| Compound | Space group | Functional | Volume per atom [Å³ per atom] |
|---|---|---|---|
| AuC4N3 | P21/m, no. 11 | r2SCAN+D4 | 16.8 |